Calculated properties

Q: What does r²SCAN give for Mg on Hf's site next to Sr on Hf's site in monoclinic HfO2 in P21/c (remark: Mg_Hf–Sr_Hf(-4) may not be converged)?
A: The lowest energy found at a separation of 4.54 Å relative to the nearest-neighbor pair (charge state -4) is -0.10 eV.